DFT results

Calculations on Hf2TaRu (P4/mmm) with PBEsol yield a unit cell volume (Z = 1) of 71.79 Å³.
With OFR2, we obtain for MoV2N (P4/nmm) a unit cell volume of 92.20 Å³, a number of atoms in the cell of 8 and a volume per atom of 11.52 Å³.
With r²SCAN+rVV10, we obtain for HfW2O8 (P-31c) a unit cell volume (Z = 6) of 995.9 Å³.
Calculations on Cr10BGe6 (P-31m) with PBE yield a unit cell volume (Z = 1) of 214.2 Å³.
With LAK, we obtain for GdScO3 (gadolinium scandium oxide) (P3m1) a unit cell volume of 65.41 Å³, a number of atoms in the cell of 5 and a volume per atom of 13.08 Å³.
With PBEsol, we obtain for Nb4Fe5Ge (P4/mmm) a unit cell volume of 134.4 Å³ and a number of formula units Z of 1.
Calculations on Ca2CoNi2 (C2/m) with PET-OMat-S (machine-learned potential) (remark: not the ground state) yield a unit cell volume (10 atoms) of 182.6 Å³ and a volume per atom of 18.26 Å³.
Calculations on ZB indium monophosphide with PET-OMAD-S (machine-learned potential) yield a unit cell volume (8 atoms) of 203.4 Å³ and a volume per atom of 25.42 Å³.
Calculations on NiMoP2 (P63/mmc) with PBE yield a unit cell volume (Z = 2) of 108.6 Å³.
With PBEsol, we obtain for Sc2Ti4O11 (C2/m) a unit cell volume (34 atoms) of 396.9 Å³.
Calculations on Cs4Br2IClF4 (Amm2) with r²SCAN+SOC yield a unit cell volume (Z = 2) of 756.0 Å³.
With r2SCAN, we obtain for Al2O3 (aluminum(III) oxide) (P1) a unit cell volume (Z = 5) of 243.0 Å³.
Calculations on Rh4Cu5 (I4/mmm) with r2SCAN yield a unit cell volume of 227.0 Å³ and a number of atoms in the cell of 18.
Calculations on CsCl-type HoRh with PBE yield a unit cell volume of 39.62 Å³ and a number of formula units Z of 1.
With revPBE+D3, we obtain for villiaumite (sodium fluoride) a unit cell volume of 101.0 Å³, a number of atoms in the cell of 8 and a volume per atom of 12.63 Å³.
With PBE, we obtain for Heusler MnNi2Ge a unit cell volume (16 atoms) of 195.8 Å³.